Calculated properties

At the r2SCAN level, orthorhombic WCr2B4 (space group Immm) shows an interband ε2 (0.5 eV) of 88, an interband ε2 (0.75 eV) of 67, an interband ε2 (1 eV) of 53, an interband ε2 (1.25 eV) of 49, an interband ε2 (1.5 eV) of 37 and an interband ε2 (2 eV) of 23.